## CoFe3Sb2(PO4)6 (R3)
r²SCAN+U results
enthalpy of formation: -2.09 eV per atom

## CsNpVBr6 (P312)
r²SCAN+U results
enthalpy of formation: -1.72 eV per atom

## Rb4NpPu3O12 (I4/mmm)
r²SCAN+U results
enthalpy of formation: -2.81 eV per atom

## CoRuCu16 (C2/m)
DFT (r2SCAN) results
remark: doubtful: it includes the strain energy of another functional's geometry
enthalpy of formation: 0.09 eV per atom

## La3Ru2Si4 (C2/m)
DFT (r2SCAN) results
enthalpy of formation: -0.80 eV per atom

## Y2PdSb2 (P-4m2)
DFT (r2SCAN) results
enthalpy of formation: -1.26 eV per atom

## Ni4RhZn5 (P4/mmm)
DFT (r2SCAN) results
enthalpy of formation: -0.29 eV per atom

## Nb4Mn2Ir4NiPtAl4 (I-42m)
MACE-MPA-0 (machine-learned potential) results
enthalpy of formation: -0.58 eV per atom

## Mg3Au2Zn (P4/mmm)
DFT (r2SCAN) results
enthalpy of formation: -0.44 eV per atom

## Sc3PTe2 (C2/c)
DFT (r2SCAN) results
enthalpy of formation: -1.45 eV per atom

## La2ZnGe (Fm-3m)
AM05 results
enthalpy of formation: -0.49 eV per atom

## Be2H3BO5 (P1), free-standing 2D crystal, 1-layer
rVV10 results
enthalpy of formation: -1.92 eV per atom

## Au2GeSiS4 (Fmm2)
DFT-PBEsol results
enthalpy of formation: -0.20 eV per atom

## Ca2HgUS6 (R3)
r²SCAN+rVV10 results
enthalpy of formation: -1.47 eV per atom

## La2Rh4InGa3 (P-4m2)
DFT (r2SCAN) results
enthalpy of formation: -0.83 eV per atom

## Ta2Nb5V5 (P2/m), (1+1) SL
DFT-PBEsol results
enthalpy of formation: 0.07 eV per atom